DFT (r2SCAN) predicts that Ta₅Se₈(201̄) surface [C2/m] (top layer half a layer of Ta, then Se) has a Ta magnetic moment (topmost sites, within atomic spheres) of 0.01 Bohr magnetons.
DFT (r2SCAN) predicts that SnAg₂MgTe₄ [I4̄] (+2.4% uniaxial strain along [100], other dimensions held) has a lowest zone-centre optic mode frequency (negative when imaginary) of 30.11 cm^-1.
r2SCAN+rVV10 shifted to the HSE06 gap gives NbHgCsCl₆ [P312] a long-wavelength limit of the optical refractive index n∞ of 2.24, an optical permittivity ε_opt of 5.00, a double refraction at long wavelengths of 0.495, a birefringence (λ = 589 nm) of 1.841, an optical absorption edge at 1 μm⁻¹ (direct transitions only) of 1.64 eV and a calculated offset of the absorption onset above the band gap of 0.04 eV.
DFT (r2SCAN) predicts that AlPt₃RbO₈ [Cm] has a dNN(Al–O) of 1.86 Å, a dNN(Pt–O) of 1.98 Å and a dNN(Rb–O) of 2.93 Å.